First-principles data

Calculations on Ta4Ba3O12 in Im-3m, cubic with r2SCANh yield a magnetic moment of 0.00 μB/formula unit.